Simulation summary

r2SCAN+rVV10 run on KNa5O3 (P3m1) finished: unit cell volume = 137.5 Å³, number of formula units Z = 1, volume per atom = 15.28 Å³